ZrTa2C3 (P-3m1, No. 164) was studied in PBEsol, where its cell volume V (12 atoms) equals 137.7 Å³.
HgTlCl (P4/nmm, No. 129) was studied in r²SCAN+SOC, where its cell volume V equals 178.2 Å³, its number of atoms in the cell equals 6 and its volume per atom equals 29.69 Å³.
Ca3Ga4Si2 (C2/m, No. 12) was studied in r2SCAN, where its cell volume V equals 385.9 Å³ and its number of atoms in the cell equals 18.
KHSe (R3m, No. 160) was studied in PBEsol, where its cell volume V (hexagonal axes) equals 221.3 Å³ and its number of formula units Z equals 3.
ZrAl3-type Pd3In was studied in HSEsol+SOC, where its cell volume V (Z = 4) equals 247.7 Å³.
Within HSE06, MgHg2ZnTe4 (P3m1, No. 156) is found to have a cell volume V (8 atoms) of 267.1 Å³.
Within rev-vdW-DF2, 1T-HfTe2 (P-3m1) is found to have a cell volume V (3 atoms) of 89.67 Å³ and a volume per atom of 29.89 Å³.
Nb2Ru4CdSn (I4_1/amd, No. 141) was studied in r²SCAN+rVV10, where its cell volume V equals 502.7 Å³, its number of formula units Z equals 4 and its volume per atom equals 15.71 Å³.
Within r2SCAN, Tm2NiSn6 (Cmmm, No. 65) is found to have a cell volume V (18 atoms) of 424.1 Å³ and a volume per atom of 23.56 Å³.
Within MACE-MPA-0 (machine-learned potential), SnGe2O6 (C2) is found to have a cell volume V (Z = 2) of 282.9 Å³.
TiSnS2Se2 (P-3m1, No. 164) was studied in r²SCAN+rVV10, where its cell volume V equals 136.1 Å³, its number of atoms in the cell equals 6 and its volume per atom equals 22.69 Å³.
Am2PN4 (Pnma, No. 62) was studied in r2SCAN, where its cell volume V equals 353.1 Å³, its number of atoms in the cell equals 28 and its volume per atom equals 12.61 Å³.